HSE06+D3(BJ) gives 1T-TiS₂ (space group P3̄m1) a unit cell volume (3 atoms) of 53.63 Å³ and a volume per atom of 17.88 Å³.
r²SCAN predicts that monoclinic Cd₂Hg₃ZnSe₃Te₃ (space group Cm) has a unit cell volume (Z = 2) of 747.7 Å³.
GGA-PBE gives monoclinic ZrWN₂O₂ (space group Cm) a unit cell volume of 307.3 Å³ and a number of formula units Z of 4.
GGA-PBE predicts that tetragonal Rb₂VF₆ (space group I4/mmm) has a unit cell volume (18 atoms) of 338.2 Å³ and a volume per atom of 18.79 Å³.
GGA-PBEsol gives cubic PtAlPb (space group F4̄3m) a unit cell volume (Z = 4) of 251.5 Å³ and a volume per atom of 20.96 Å³.
r²SCAN predicts that trigonal PdAu₃Sb₄ (space group P3̄m1) has a unit cell volume (8 atoms) of 183.8 Å³.
GGA-PBE predicts that cubic CdS (space group F4̄3m) has a unit cell volume of 208.2 Å³, a number of formula units Z of 4 and a volume per atom of 26.02 Å³.
GGA-PBEsol predicts that Ni3Si8 (space group Pm-3m) has a unit cell volume (Z = 1) of 149.9 Å³.
r²SCAN predicts that Ga3AlSb4 (space group P-4m2) has a unit cell volume of 231.9 Å³, a number of atoms in the cell of 8 and a volume per atom of 28.99 Å³.
r²SCAN gives NaClF2 (space group R-3m) a unit cell volume (hexagonal axes, 12 atoms) of 201.2 Å³.
B3LYP gives hexagonal K₃SmGa₃B₁₂S₁₂I (space group P6₃22) a unit cell volume (64 atoms) of 1405 Å³.
MACE-MPA-0 (machine-learned potential) predicts that monoclinic SrGaP₂O₈ (space group C2/m) has a unit cell volume (Z = 2) of 320.4 Å³ and a volume per atom of 13.35 Å³.
LDA gives monoclinic SrCd₂F₆ (space group C2/m) a unit cell volume (Z = 2) of 288.8 Å³.
r2SCAN+D3(BJ) gives monoclinic Hf₂SnS₄Se₂ (space group Cm) a unit cell volume (18 atoms) of 430.8 Å³.
GGA-PBEsol gives tetragonal Fe₂CoAlC (space group P4/mmm) a unit cell volume (Z = 1) of 50.58 Å³ and a volume per atom of 10.12 Å³.
MACE-MPA-0 (machine-learned potential) predicts that tetragonal Sc₂MnS₄Cl₂ (space group I4/mmm) has a unit cell volume of 529.2 Å³ and a number of formula units Z of 2.